Computed values

Calculations on ZrFePd (Imma) with SCAN (remark: another spin order may be lower) yield a total spin moment per formula unit of 1.91 μB.
Calculations on PdHg2Pb2 (P4/mnc) with DFT (r2SCAN) yield a total spin moment per formula unit of 0.00 μB.